Calculated properties

## Ba5SrS5O in Cm
HSE06 results
cell volume V (Z = 2): 728.7 Å³
volume per atom: 30.36 Å³

## Ca3Cu4Si2 in C2/m
PBEsol results
cell volume V: 341.2 Å³
number of atoms in the cell: 18

## ReNbSe₄ in Pm, monoclinic
r²SCAN+D3(BJ) results
cell volume V: 124.7 Å³
number of atoms in the cell: 6

## ZrSrTeO₆ in P312, trigonal
PBEsol results
cell volume V (Z = 1): 133.3 Å³
volume per atom: 14.81 Å³

## SnAg₃Te₃ in R3̄, rhombohedral
HSE06 results
cell volume V (hexagonal axes, 42 atoms): 1166 Å³
volume per atom: 27.77 Å³

## Ni3O4 in Fd-3m
PBE results
cell volume V: 538.3 Å³
number of atoms in the cell: 56

## ZnHg₅Se₃Te₃ in Cm, monoclinic
PBEsol results
cell volume V: 734.6 Å³
number of formula units Z: 2
volume per atom: 30.61 Å³

## TaCuBa₂Te₅ in P1, triclinic
r2SCAN results
cell volume V: 2699 Å³
number of atoms in the cell: 72

## InSc₈ in I4/mmm, tetragonal
PET-OMat-S (machine-learned potential) results
cell volume V (Z = 2): 434.9 Å³

## MgIn2S4 in I-4
LDA results
cell volume V: 334.2 Å³
number of atoms in the cell: 14

## Ga₄Fe₄Y₃ in I4̄3m, cubic
PBEsol results
cell volume V: 381.3 Å³
number of formula units Z: 2
volume per atom: 17.33 Å³

## TiMn2 in P63/mmc
PBE results
cell volume V: 151.4 Å³
number of atoms in the cell: 12
volume per atom: 12.62 Å³

## WTaSe₄ in P6̄m2, hexagonal
rVV10 results
cell volume V (6 atoms): 132.9 Å³

## Ti3Al5 in Fmm2
AM05 results
cell volume V: 514.2 Å³
number of formula units Z: 4

## half-Heusler SnPdHf in F4̄3m, cubic
PBEsol results
cell volume V (Z = 4): 247.3 Å³
volume per atom: 20.61 Å³

## Tl₃SeBr in Cmc2₁, orthorhombic
r2SCAN results
cell volume V: 714.4 Å³
number of atoms in the cell: 20
volume per atom: 35.72 Å³

## PbF4 in C2/c
CHGNet 0.3.0+D3(BJ) (machine-learned potential) results
cell volume V: 260.5 Å³
number of formula units Z: 4

## H₂SiO in I4₁, tetragonal
r²SCAN+D4 results
cell volume V (32 atoms): 405.4 Å³

## LaBiFe2O6 in R32
MACE-MPA-0 (machine-learned potential) results
cell volume V (hexagonal axes, 30 atoms): 375.0 Å³
volume per atom: 12.50 Å³

## Al₆PtPd₂ in Immm, orthorhombic
r2SCAN results
cell volume V: 308.5 Å³
number of atoms in the cell: 18

## Mo₈Al₃N₁₆ in P6₃/mmc, hexagonal
r2SCAN results
cell volume V: 511.9 Å³
number of atoms in the cell: 54

## ZnLi₂SiTe₄ in I4̄, tetragonal
r²SCAN+rVV10 results
cell volume V (16 atoms): 460.8 Å³
volume per atom: 28.80 Å³

## RuTeSe in P2₁3, cubic
PBEsol results
cell volume V (Z = 4): 232.9 Å³

## In₂AgBaGe in Imm2, orthorhombic
r2SCAN results
cell volume V: 263.2 Å³
number of formula units Z: 2